DFT results

## c-In2O3, complex of hafnium substituting for indium and an indium vacancy (HfIn–VIn)
DFT (r2SCAN) results
remark: the host may rearrange around Hf_In–v_In(+1)
transition level above valence band (+1/-2): 0.97 eV

## brannerite-type MgV2O6, vanadium-on-magnesium antisite
hybrid DFT (HSE06) results
transition level above valence band (+1/0): 3.21 eV
transition level below conduction band (+1/0): 0.95 eV

## molybdenite (MoS2) (P63/mmc, hexagonal), iron substituting for molybdenum (FeMo)
r2SCAN+rVV10 with HSE06 band edges results
transition level above valence band (+1/0): 0.18 eV
transition level below conduction band (+1/0): 1.30 eV
transition level above valence band (0/-1): 0.74 eV
transition level below conduction band (0/-1): 0.73 eV
transition level above valence band (-1/-2): 1.23 eV
transition level below conduction band (-1/-2): 0.25 eV

## monoclinic Sr3B6O11F2 (P21, monoclinic), sulfur substituting for fluorine (SF), at (0.37, 0.92, 0.39), Wyckoff 2a
r2SCAN with HSE06 band edges results
transition level above valence band (0/-1): 2.90 eV
transition level below conduction band (0/-1): 4.34 eV

## monoclinic strontium bismuth oxide (Sr2Bi2O5) (P21/m, monoclinic), strontium-on-bismuth antisite (SrBi), crystallographic site 2e, x/a = 0.62, y/b = 0.25, z/c = 0.04
DD-RSH-CAM results
transition level above valence band (+2/+1): 1.30 eV
transition level below conduction band (+2/+1): 2.77 eV
transition level above valence band (+1/-1): 1.93 eV
transition level below conduction band (+1/-1): 2.14 eV

## orthorhombic KCa4(BO3)3 (Ama2, orthorhombic), beryllium substituting for boron (BeB), 4b position, fractional coordinates 0.25, 0.33, 0.82
hybrid DFT (HSE06) results
transition level above valence band (+1/0): 0.85 eV
transition level below conduction band (+1/0): 5.63 eV
transition level above valence band (0/-1): 0.87 eV
transition level below conduction band (0/-1): 5.62 eV

## cubic bismuth gallium oxide (Bi3Ga5O12) (Ia-3d, cubic), native gallium interstitial (Ga_i)
DD-RSH-CAM results
transition level above valence band (+3/+1): 3.62 eV
transition level below conduction band (+3/+1): 1.53 eV

## monoclinic CuSi2P3 (Cc, monoclinic), aluminum substituting for silicon (AlSi), at (0.01, 0.25, 0.5), Wyckoff 4a
r2SCAN with HSE06 band edges results
transition level above valence band (0/-1): 0.05 eV
transition level below conduction band (0/-1): 0.93 eV

## amorphous WO3, Mo on W's site, mean over sites
DFT (r2SCAN) results
remark: the same calculation in HSE06 failed its lab check; a learned potential made the glass
transition level above valence band (+1/0): 0.08 eV
transition level above valence band (0/-1): 2.54 eV
transition level above valence band (-1/-2): 2.76 eV
transition level above valence band (0/-2): 2.65 eV

## monoclinic strontium phosphide (SrP2) (P21/c, monoclinic), nitrogen substituting for phosphorus (NP), crystallographic site 4e, x/a = 0.29, y/b = 0.63, z/c = 0.93
hybrid DFT (HSE06) results
transition level above valence band (+1/0): 0.02 eV
transition level below conduction band (+1/0): 1.43 eV
transition level above valence band (0/-2): 1.43 eV
transition level below conduction band (0/-2): 0.02 eV

## Y3ONS2 (C2/m), S on O's site
hybrid DFT (HSE06) results
transition level above valence band (+2/+1): 0.23 eV
transition level below conduction band (+2/+1): 3.00 eV
transition level above valence band (+1/0): 0.51 eV
transition level below conduction band (+1/0): 2.72 eV

## monoclinic Pb4O(BO3)(PO4) (P21/c, monoclinic), sulfur substituting for oxygen (SO), crystallographic site 4e, x/a = 0.21, y/b = 0.72, z/c = 0.16
hybrid DFT (HSE06) results
transition level above valence band (+4/+2): 0.74 eV
transition level below conduction band (+4/+2): 3.17 eV
transition level above valence band (+2/0): 0.93 eV
transition level below conduction band (+2/0): 2.98 eV

## orthorhombic Cu2CdGeTe2Se2 (Fmm2, orthorhombic), interstitial hydrogen (H_i)
hybrid DFT (HSE06) results
transition level above valence band (+1/0): 0.59 eV
transition level below conduction band (+1/0): 0.02 eV

## monoclinic barium tungsten oxide (BaWO4) (P21/c, monoclinic), chlorine substituting for oxygen (ClO), crystallographic site 4e, x/a = 0.14, y/b = 0.75, z/c = 0.71
hybrid DFT (HSE06) results
transition level above valence band (+1/0): 3.73 eV
transition level below conduction band (+1/0): 1.41 eV

## monoclinic HfO2 (P21/c), F on O's site next to a vacancy of O
PBE0 results
transition level above valence band (+3/+2): 3.87 eV
transition level above valence band (+2/+1): 4.15 eV
transition level above valence band (+1/0): 5.40 eV
transition level above valence band (0/-1): 5.77 eV
transition level above valence band (-1/-2): 6.00 eV

## HfZrO4 (Pc), Al on Hf's site next to Y on Zr's site, an ordered alloy
DFT (r2SCAN) results
remark: the host may rearrange around Al_Hf–Y_Zr(0)
transition level above valence band (0/-2): 0.62 eV